YNiSi2 (Amm2); GGA-PBEsol; cell volume: 148.6 Å³; number of atoms in the cell: 8; volume per atom: 18.58 Å³
Al2CTe (I-42d); r²SCAN; cell volume (Z = 4): 298.7 Å³; volume per atom: 18.67 Å³